Computed values

CrRb2F6 [I4/mmm]; r2SCAN meta-GGA; cell volume (18 atoms) 306.5 Å³
NaCl-type aluminum phosphide; DFT (PBEsol); unit cell volume 127.6 Å³; number of atoms in the cell 8
Ga3InAs4 [P3m1]; PET-OMAD-S+D3(BJ) (machine-learned potential); volume of the unit cell 186.6 Å³; number of formula units Z 1; volume per atom 23.32 Å³
GeSi5 [P3m1]; DFT-LDA; cell volume V (6 atoms) 120.8 Å³
berlinite aluminum phosphate [P3121]; PET-MAD-S 1.6+D3(BJ) (machine-learned potential); volume of the unit cell (Z = 3) 227.7 Å³; volume per atom 12.65 Å³
NbAl2KO6 [C2/m]; r2SCAN meta-GGA; unit cell volume (Z = 4) 466.9 Å³
BaTiO3 [Amm2]; SevenNet-l3i5 (machine-learned potential); unit cell volume 135.7 Å³; number of formula units Z 2
CdSnSe2 [P-4m2]; PET-OMat-S (machine-learned potential); unit cell volume 272.6 Å³; number of formula units Z 2
AlNi3Pu2 [R-3m]; r2SCAN meta-GGA; volume of the conventional unit cell (hexagonal axes, Z = 3) 283.5 Å³
MgZn2-type Os2Lu; DFT-LDA; cell volume V (Z = 4) 199.9 Å³; volume per atom 16.66 Å³
rocksalt cobalt(II) oxide; r2SCAN+U, at 300 K with vibrations; unit cell volume (8 atoms) 78.40 Å³
BiPt2Pd8 [C2/m]; r2SCAN meta-GGA; unit cell volume 345.6 Å³; number of formula units Z 2
Sc2Ge2S5 [P-3m1]; rev-vdW-DF2; volume of the conventional unit cell 185.9 Å³; number of formula units Z 1
ZnO [P42/mnm]; DFT (PBEsol); unit-cell volume 98.57 Å³; number of atoms in the cell 8
AgNiZr [P4/nmm]; r2SCAN meta-GGA; volume of the unit cell (Z = 2) 99.54 Å³
ZnAgAu2 [P4/mmm]; r2SCAN meta-GGA; unit-cell volume 66.00 Å³; number of formula units Z 1; volume per atom 16.50 Å³
Sc2HfSiO7 [Cm]; SevenNet-l3i5 (machine-learned potential); cell volume V (Z = 2) 293.4 Å³; volume per atom 13.34 Å³
Al2CuTi [Fm-3m]; DFT (PBEsol); cell volume (Z = 4) 230.3 Å³
CsK2HoP2O8 [P-3m1]; r2SCAN meta-GGA; unit cell volume (Z = 1) 219.8 Å³; volume per atom 15.70 Å³
Pd2Co5Pt3 [P3m1]; EAM (force field); conventional cell volume 129.9 Å³; number of formula units Z 1
ScRbC2O6 [R-3]; optB86b-vdW; conventional cell volume (hexagonal axes) 400.5 Å³; number of atoms in the cell 30
CoNiSi2 [P21]; r2SCAN meta-GGA; cell volume (Z = 2) 86.08 Å³
LaPtAuPb2 [P4/nmm]; PET-MAD-S 1.6 (machine-learned potential); unit cell volume (Z = 2) 252.2 Å³
SnSiGe2 [Pmn21]; DFT (PBEsol); cell volume V 198.6 Å³; number of formula units Z 2; volume per atom 24.83 Å³
AgLa [R-3m]; DFT (PBEsol); volume of the conventional unit cell (hexagonal axes, Z = 3) 158.2 Å³
SrPb5Te6 [C2/m]; r2SCAN+rVV10; volume of the conventional unit cell 834.0 Å³; number of formula units Z 2
thorium oxytelluride (ThOTe) [P4/nmm]; r2SCAN meta-GGA (remark: it relaxed far from the starting structure); unit cell volume 146.3 Å³; number of atoms in the cell 6; volume per atom 24.39 Å³
NbHfP2 [P63mc]; PET-MAD-S 1.6 (machine-learned potential); unit cell volume (8 atoms) 136.7 Å³; volume per atom 17.09 Å³
21R-silicon carbide; PET-OMAD-S+D3(BJ) (machine-learned potential); cell volume V (hexagonal axes) 427.0 Å³; number of atoms in the cell 42; volume per atom 10.17 Å³
Sc10In3Te3 [P-62m]; r2SCAN meta-GGA; volume of the conventional unit cell 370.6 Å³; number of atoms in the cell 16
Cd2ZnSeS2 [Cmc21]; HSE06 hybrid DFT; cell volume 590.6 Å³; number of formula units Z 4
elpasolite LaNaCs2F6; r2SCAN meta-GGA; volume of the unit cell (40 atoms) 791.6 Å³; volume per atom 19.79 Å³